Computed values

| Crystal | Space group | Functional | Result |
|---|---|---|---|
| ScZn3 | P63/mmc | DFT (r2SCAN) | Sc 3d electron count per atom (filled states) 2.5; occupied Sc 3d band center relative to the Fermi level -1.64 eV; Zn 3d electron count per atom (filled states) 10; occupied Zn 3d band center relative to the Fermi level -7.48 eV |
| DyPd2Ga | Pnma | DFT (r2SCAN) | Ga 4p electron count per atom (filled states) 2.3; occupied Ga 4p band center relative to the Fermi level -2.94 eV |
| B4LaRu | Pbam | DFT (r2SCAN) | La 5d electron count per atom (filled states) 2.0; occupied La 5d band center relative to the Fermi level -4.10 eV; La 4f electron count per atom (filled states) 0.2; occupied La 4f band center relative to the Fermi level -2.40 eV; Ru 4d electron count per atom (filled states) 7.0; occupied Ru 4d band center relative to the Fermi level -2.94 eV |
| La2MgPd3Si4 | P-4m2 | DFT (r2SCAN) | Si 3p electron count per atom (filled states) 3.0; occupied Si 3p band center relative to the Fermi level -2.91 eV |
| C3La3W | Cmcm | DFT (r2SCAN) | La 5d electron count per atom (filled states) 1.9; La 4f electron count per atom (filled states) 0.2; occupied La 4f band center relative to the Fermi level -2.06 eV; W 5d electron count per atom (filled states) 4.6; C 2p electron count per atom (filled states) 3.2; occupied C 2p band center relative to the Fermi level -2.37 eV |
| AlLaPd2 | P63/mmc | DFT (r2SCAN) | La 5d electron count per atom (filled states) 2.0; occupied La 5d band center relative to the Fermi level -2.51 eV; La 4f electron count per atom (filled states) 0.2; occupied La 4f band center relative to the Fermi level -2.35 eV; Pd 4d electron count per atom (filled states) 9.3; occupied Pd 4d band center relative to the Fermi level -3.51 eV |
| In3Sr2Zn | Pmm2 | DFT (r2SCAN) | Zn 3d electron count per atom (filled states) 10; occupied Zn 3d band center relative to the Fermi level -7.45 eV; In 5s electron count per atom (filled states) 1.3; occupied In 5s band center relative to the Fermi level -5.74 eV; In 5p electron count per atom (filled states) 2.8; occupied In 5p band center relative to the Fermi level -2.03 eV |
| Ba5Ga6H2 | P-3c1 | DFT (r2SCAN) | H 1s electron count per atom (filled states) 1.6; centre of gravity of the occupied H 1s states with respect to the top of the valence band -3.45 eV |